Calculated properties

Formula  Symmetry  Method  Result
Cl12 Cs4 Li1 Na1 Sb2  I4/mmm  DFT-PBEsol  conventional cell volume 1196 Å³; number of atoms in the cell 40; volume per atom 29.89 Å³
L12 CoNi3  Pm-3m  DFT-r2SCAN  cell volume V 42.60 Å³; number of atoms in the cell 4
Ag2 Al1 Cu4  Imm2  DFT-r2SCAN  cell volume (14 atoms) 190.4 Å³
Ca1 Ir1 O3  Cmcm  r2SCANh  cell volume V (20 atoms) 224.6 Å³; volume per atom 11.23 Å³
Li1 O2 Tl1  Pnma  DFT-r2SCAN  conventional cell volume 197.1 Å³; number of atoms in the cell 16
Ga1 Lu1 O3  Pm3̄m  MACE-MPA-0 (machine-learned potential)  conventional cell volume 54.84 Å³; number of formula units Z 1; volume per atom 10.97 Å³
Ba2 Cu1 I1 O2  R3̄m  r2SCAN+rVV10  conventional cell volume (hexagonal axes) 492.1 Å³; number of formula units Z 3
F1 O7 Ta3  Cmmm  r2SCAN+rVV10  volume of the unit cell 310.6 Å³; number of atoms in the cell 22
Ag1 Hf3 Mn2  P4/mmm  HSEsol  cell volume V (6 atoms) 100.1 Å³
Hg1 Mg1 Se1 Te1  Pmm2  DFT-PBEsol  conventional cell volume 122.4 Å³; number of atoms in the cell 4
Al2 In1 O6 Ti1  P1̄  r2SCAN+U  cell volume 460.4 Å³; number of atoms in the cell 40
BaSnZnSb2  Cmc21  DFT-r2SCAN  conventional cell volume 636.0 Å³; number of formula units Z 4
C15 ScIr2  Fd-3m  SevenNet-l3i5 (machine-learned potential)  unit cell volume 407.3 Å³; number of atoms in the cell 24
Au6 In2 Sb1 Sn1  P6̄m2  PET-OMat-S (machine-learned potential)  unit cell volume (10 atoms) 228.2 Å³; volume per atom 22.82 Å³
Ag2 Cu1  I4/mcm  PET-OMAD-S (machine-learned potential)  unit cell volume 183.1 Å³; number of atoms in the cell 12
Hg2 Mg1 S1 Se1 Te1  Cm  MACE-MPA-0 (machine-learned potential)  cell volume 726.3 Å³; number of formula units Z 4; volume per atom 30.26 Å³